Calculations on FeNi5Al6 [Cmmm] with r²SCAN yield a computed Eg of 0.00 eV.

Calculations on the Sb_Sn–V_O pair in rutile SnO2 with HSE yield an Eb for p-type limit, EF = Ev (positive if bound) of -1.02 eV, an Eb for EF = Ev + Eg/2 (positive if bound) of -1.02 eV, an Eb for n-type limit, EF = Ec (positive if bound) of 0.64 eV and an Eb for neutral defects (positive if bound) of 0.64 eV.

Calculations on Al2 Au2 Sr1 [P4/nmm] with r²SCAN yield a F_vib(50 K) of 26 meV/atom, a F_vib(100 K) of 20 meV/atom, a F_vib(200 K) of -4 meV/atom, a F_vib(298 K) of -40 meV/atom, a F_vib(600 K) of -192 meV/atom and a F_vib(1000 K) of -453 meV/atom.

With r²SCAN, we obtain for CsNaLiTaS4 [I-4] a me* of 1.33 m_e.

With r2SCAN with HSE06 band edges, we obtain for the Cu_Mg defect in Li2 Mg2 O12 S3 [Pbcn] (at the chemical potential limit most favorable to the defect) a charge-state +1 formation energy (EF at the VB maximum) of -0.35 eV, a charge-state 0 formation energy (EF at the VB maximum) of 0.58 eV, a charge-state -1 formation energy (EF at the VB maximum) of 4.47 eV, a charge-state -2 formation energy (EF at the VB maximum) of 10.71 eV and a charge-state -3 formation energy (EF at the VB maximum) of 17.22 eV.

With r2SCAN+rVV10 with HSE06 band edges, we obtain for the Pt3Sn(111)–ML PdS2 interface (remark: this method failed a lab check: a barrier's change between two contacts, against spectra) a ΦBn of 0.668 eV and a ΦBp of 1.569 eV.

With PET-MAD-S 1.6 (machine-learned potential), we obtain for Ca6 F1 N1 Si2 [Fm-3m] a lowest ω_opt(Γ) (< 0 if imaginary) of -70.65 1/cm.

Calculations on Ag2 Cl6 Rb2 Sn1 [C2/m] with r2SCAN with spin–orbit coupling yield an energy separation of the spin-split valence bands of 0.00 meV, a valence-band linear Rashba/Dresselhaus spin-splitting coefficient of 0.00 eV Å, a CB spin splitting of 0.00 meV and a spin-splitting coefficient αCB of 0.00 eV Å.

With HSE, we obtain for the (111) surface of Ti3TaO8 [P2] (ending in O over O and O, from the bulk band edges) a VBM depth below vacuum of 5.41 eV.

With LAK, we obtain for LiCa3OsO6 [R-3c] (remark: in its own antiferromagnetic order) a magnetization M of 0.00 Bohr magnetons per atom.

Calculations on Co1 Mg1 O6 Te1 [P-31c] (at 300 kelvin) with r2SCAN+U yield a median mean free path Λ of thermal energy carriers of 32 nm, a median group speed of heat-conducting phonon modes of 3.5 km/s and a median relaxation time of heat-carrying phonons of 8.0 ps.

With r²SCAN, we obtain for In substituting for Zr in Ruddlesden-Popper Ba2ZrO4 [I4/mmm] (1 in 5) a total magnetization of the cell of 1 μB and a largest local spin magnetic moment μ_spin of 0.144 μB.

With r2SCAN with HSE06 band edges, we obtain for the V_B defect in B3 Ca5 F1 O9 [Cm] (crystallographic site 2a located at 0.35, 0, 0.68) a ZPL energy for hole capture by the -2 charge state of 3.82 eV, a structural relaxation energy after a defect of charge -2 captures a hole of 2.82 eV, a mean phonon energy ħω for hole capture at q = -2 of 34 meV, a lower-bound estimate of the Huang–Rhys parameter S for hole trapping in charge state -2 of 82.2 and a crossing-point barrier for nonradiative multiphonon hole capture by the center in charge state -2 of 0.09 eV.

Calculations on Ru1 S2 [Pnnm] with r²SCAN yield a magnetization M of 0.00 Bohr magnetons per atom.

Calculations on Cu2 O3 [Ia-3] with HSE yield a maximum magnitude of the atomic-sphere moment μ(Cu) of 1.04 μB and a maximum magnitude of the atomic-sphere moment μ(O) of 0.17 μB.

With GGA-PBEsol, we obtain for Mn1 Te4 V2 [Cm] an enthalpy of formation of -0.26 eV/atom.